| Compound | Symmetry | Method | Bandgap (r2SCAN, SOC not included) [eV] |
|---|---|---|---|
| KSe3Tl | Cmc21 | r2SCAN | 0.57 |
| BaF8PbZn2 | I-4 | r2SCAN | 5.43 |